DFT results

crystal & symmetry & theory & result \\
\hline
Ba2P & I4/mmm & DFT-PBEsol & cell volume V 403.3 Å³; number of formula units Z 4 \\
antifluorite sodium oxide & - & PET-OMat-S (machine-learned potential) & volume of the conventional unit cell 174.6 Å³; number of formula units Z 4 \\
SnGeTe2 & Cm, monoclinic & DFT-r2SCAN & conventional cell volume 732.7 Å³; number of formula units Z 6 \\
Li2PtI6 & P-31m & r²SCAN+rVV10 & unit-cell volume (9 atoms) 276.4 Å³ \\
NiCo2SiGe & P3m1, trigonal & DFT-PBEsol & cell volume (5 atoms) 60.15 Å³; volume per atom 12.03 Å³ \\
Zr5Fe4Co & P4/mmm, tetragonal & MACE-MPA-0 (machine-learned potential) & volume of the conventional unit cell (10 atoms) 160.7 Å³; volume per atom 16.07 Å³ \\
WMoSe4 & Cc, monoclinic & PBE+D3(BJ) & conventional cell volume (24 atoms) 475.1 Å³ \\
GaB2N2Sb & Cm, monoclinic & DFT-PBEsol & volume of the unit cell (Z = 2) 178.5 Å³; volume per atom 14.88 Å³ \\
Zn2SnO4 & Imma & MACE-MPA-0 (machine-learned potential) & unit cell volume (56 atoms) 678.8 Å³; volume per atom 12.12 Å³ \\
BiSbO2S2 & Cmmm, orthorhombic & DFT-PBE & conventional cell volume 234.8 Å³; number of formula units Z 2 \\
KOH & R3m & DFT-PBEsol & cell volume (hexagonal axes, 9 atoms) 131.3 Å³ \\
Hf4PtSi5 & C2/m, monoclinic & DFT-r2SCAN & conventional cell volume (Z = 8) 1315 Å³; volume per atom 16.44 Å³ \\
CaGa2SiN4 & I-42m, tetragonal & OFR2 & unit cell volume (16 atoms) 187.0 Å³ \\
ScAlN2 & P-4m2, tetragonal & DFT-PBEsol & unit-cell volume 49.13 Å³; number of formula units Z 1 \\
aragonite-type praseodymium borate & - & DFT-r2SCAN & cell volume (20 atoms) 239.8 Å³; volume per atom 11.99 Å³ \\
Pb2ZnSeTe2 & I-4m2 & LAK & unit cell volume 481.7 Å³; number of atoms in the cell 12 \\